Simulation summary

Formula  Space group  Case  Functional  Remark  Result
AuCr4V5  P4/mmm  -  r2SCAN with spin–orbit coupling  -  m_orb(Au) for M ∥ c 0.005 μB; local orbital moment on Au for spin quantisation along the a axis 0.011 μB
GaAtCl  C2/m  -  r2SCAN+rVV10  -  hole effective mass at 16° from the a axis 0.44 m_0; hole mass along the b-axis 1.7 m_0; valence-band hole effective mass at an angle of 16° to the reciprocal axis c* 2.4 m_0
boron nitride  F-43m  (C_B–S_N) defect complex  r2SCAN  C_B–S_N(-2) can rearrange into a lower defect; C_B–S_N(-2) has rearranged away from the named sites; C_B–S_N can rearrange into a lower defect  metastable double acceptor level (−1/−2) above E_v 4.78 eV
Ni15Mg2La2  R-3m  -  r2SCAN  -  La 5d PDOS at E_F (states/eV/La atom) 0.33; La 4f PDOS at E_F (states/eV/La atom) 0.051; Ni 3d PDOS at E_F (states/eV/Ni atom) 0.85